Computed values

terbium iridium germanide (Tb4Ir7Ge6) (Im-3m, #229) | r²SCAN | imaginary part of the interband dielectric function at 0.5 eV 37 | imaginary part of the interband dielectric function at 0.75 eV 17 | imaginary part of the interband dielectric function at 1 eV 4.7 | imaginary part of the interband dielectric function at 1.25 eV 8.5 | imaginary part of the interband dielectric function at 1.5 eV 11 | imaginary part of the interband dielectric function at 2 eV 18
A15 triniobium aluminide | r²SCAN | imaginary part of the interband dielectric function at 0.5 eV 97 | imaginary part of the interband dielectric function at 0.75 eV 51 | imaginary part of the interband dielectric function at 1 eV 31 | imaginary part of the interband dielectric function at 1.25 eV 34 | imaginary part of the interband dielectric function at 1.5 eV 29 | imaginary part of the interband dielectric function at 2 eV 28
Sc3Zr2S8 (C2/m) | r²SCAN | imaginary part of the interband dielectric function at 3 eV 9.1 | imaginary part of the interband dielectric function at 5 eV 6.0
Ba3O2F (Immm, #71) | r²SCAN | imaginary part of the interband dielectric function at 3 eV 0.15 | imaginary part of the interband dielectric function at 5 eV 1.6
intermetallic CaLaCu (Cmcm, #63) | r²SCAN | imaginary part of the interband dielectric function at 0.5 eV 64 | imaginary part of the interband dielectric function at 0.75 eV 43 | imaginary part of the interband dielectric function at 1 eV 36 | imaginary part of the interband dielectric function at 1.25 eV 30 | imaginary part of the interband dielectric function at 1.5 eV 17 | imaginary part of the interband dielectric function at 2 eV 8.9
hafnium tin silicide (Hf6Sn2Si) (P-62m, #189) | r²SCAN | imaginary part of the interband dielectric function at 3 eV 11 | imaginary part of the interband dielectric function at 5 eV 8.1
strontium palladium germanide (Sr2PdGe) (Amm2, #38) | r²SCAN | imaginary part of the interband dielectric function at 0.5 eV 9.9 | imaginary part of the interband dielectric function at 0.75 eV 6.7 | imaginary part of the interband dielectric function at 1 eV 7.3 | imaginary part of the interband dielectric function at 1.25 eV 15 | imaginary part of the interband dielectric function at 1.5 eV 20 | imaginary part of the interband dielectric function at 2 eV 12
SrAl2Sn2 (P-3m1) | r²SCAN | imaginary part of the interband dielectric function at 0.5 eV 6.4 | imaginary part of the interband dielectric function at 0.75 eV 2.2 | imaginary part of the interband dielectric function at 1 eV 1.5 | imaginary part of the interband dielectric function at 1.25 eV 4.0 | imaginary part of the interband dielectric function at 1.5 eV 6.0 | imaginary part of the interband dielectric function at 2 eV 16